Q: What does r²SCAN + spin-orbit coupling give for electrons in PbSb2O6-type SrSb2O6 (P-31m)?
A: The Seebeck coefficient (1e+18 cm⁻³ doping, 600 K) is -475 uV/K, the Seebeck coefficient (1e+19 cm⁻³ doping, 600 K) is -280 uV/K and the Seebeck coefficient (1e+20 cm⁻³ doping, 600 K) is -112 uV/K.

Task: estimate the DFT-r2SCAN result for PaPuS3 (Pnma).
Answer: absolute local spin moment on Pa including SOC 0.91 μB, absolute local spin moment on Pu including SOC 4.76 μB and net μ_spin (SOC) 6.59 μB per formula unit

Q: What does DFT-PBEsol give for Ba2H3Br (P-3m1)?
A: The formation enthalpy is -1.07 eV per atom.

Task: estimate the DFT-r2SCAN result for W2IrNi (Pmm2) (-1.5% uniaxial strain along [100]).
Answer: lattice parameter a 2.686 Å, unit-cell edge length b 4.360 Å, unit-cell edge length c 4.777 Å, mass density 18.36 g/cm^3, avg. NN distance rNN 2.666 Å and shortest W–X distance (X in the first shell) 2.656 Å

Task: estimate the DFT-HSE06 result for Mg3Cd3Se5Te (P3m1).
Answer: theoretical electronic band gap 1.37 eV

Task: estimate the DFT-r2SCAN result for NiRh2Se4 (C2/m).
Answer: imaginary part of the dielectric constant due to interband transitions at 0.5 eV 46, imaginary part of the dielectric constant due to interband transitions at 0.75 eV 37, imaginary part of the dielectric constant due to interband transitions at 1 eV 32, imaginary part of the dielectric constant due to interband transitions at 1.25 eV 27, imaginary part of the dielectric constant due to interband transitions at 1.5 eV 24 and imaginary part of the dielectric constant due to interband transitions at 2 eV 20

Task: estimate the r²SCAN+rVV10 result for SrHBr(001)/Gd2O3(110).
Answer: work of separation (WoS) 0.405 J m-2, shortest interatomic distance across the interface 2.30 Å and dipole potential step across the interface 0.753 eV

Q: What does r²SCAN+rVV10 give for C8H18BrLiN2O4 (Fdd2)?
A: The band-gap shift per unit pressure is 59.4 meV/GPa, the theoretical dE_g/d ln V is -0.85 eV, the theoretical direct-gap volume deformation potential aV is -0.79 eV and the bulk modulus (K) is 14.3 GPa.